Computed values

Q: What does PET-OMAD-S (machine-learned potential) give for O4 Sn1 W1 (Cmmm, No. 65)?
A: The cell volume (12 atoms) is 142.9 Å³.

Q: What does DFT-r2SCAN give for L12 ScGa3?
A: The cell volume V is 67.82 Å³ and the number of atoms in the cell is 4.

Q: What does DFT-PBEsol give for Mo1 N4 Ta2 W1 (Amm2, No. 38)?
A: The unit cell volume is 164.8 Å³, the number of formula units Z is 2 and the volume per atom is 10.30 Å³.

Task: estimate the DFT-PBEsol result for post-perovskite magnesium metasilicate.
Answer: unit-cell volume 163.6 Å³ and number of formula units Z 4

Q: What does B1WC give for Hg1 Mg1 Se2 Te2 Zn2 (Pm, No. 6)?
A: The conventional cell volume is 219.6 Å³, the number of formula units Z is 1 and the volume per atom is 27.45 Å³.

Q: What does DFT (LDA) give for O4 Sr3 Zn1 (Pm-3m, No. 221)?
A: The unit cell volume is 118.2 Å³ and the number of formula units Z is 1.

Q: What does MACE-MPA-0+D3(BJ) (machine-learned potential) give for AlInSi2Te6 (P312)?
A: The unit cell volume is 298.5 Å³ and the number of atoms in the cell is 10.

Task: estimate the DFT-r2SCAN result for Ni5Zn2SiB2 (P4/mbm).
Answer: unit cell volume (Z = 2) 203.0 Å³ and volume per atom 10.15 Å³